Simulation summary

formula; space group; theory; result
MnFe3As4; No. 6; r²SCAN; "main component V_zz of the EFG tensor at Mn -2.91 ×10²¹ V/m²; manganese electric field gradient (EFG) asymmetry parameter 0.98; Mn NQCC (absolute value) 23.2 MHz; maximum manganese nuclear quadrupole resonance (NQR) frequency 6.15 MHz"
Ca3PtGa3Sn2; No. 189; r²SCAN; "main component V_zz of the EFG tensor at Ca -0.84 ×10²¹ V/m²; calcium electric field gradient (EFG) asymmetry parameter 0.84; Ca NQCC (absolute value) 0.826 MHz; maximum calcium nuclear quadrupole resonance (NQR) frequency 0.164 MHz; main component V_zz of the EFG tensor at Ga -6.10 ×10²¹ V/m²; gallium electric field gradient (EFG) asymmetry parameter 0.12"
C12H24MnN10O8; P-1; r2SCAN+rVV10; "main component V_zz of the EFG tensor at Mn -2.31 ×10²¹ V/m²; manganese electric field gradient (EFG) asymmetry parameter 0.62; Mn NQCC (absolute value) 18.5 MHz; maximum manganese nuclear quadrupole resonance (NQR) frequency 5.20 MHz"
BaAgSF; P4/nmm; r²SCAN; "main component V_zz of the EFG tensor at S 2.51 ×10²¹ V/m²; sulfur electric field gradient (EFG) asymmetry parameter 0.00; S NQCC (absolute value) 4.20 MHz; maximum sulfur nuclear quadrupole resonance (NQR) frequency 2.10 MHz; main component V_zz of the EFG tensor at F 0.76 ×10²¹ V/m²; fluorine electric field gradient (EFG) asymmetry parameter 0.00"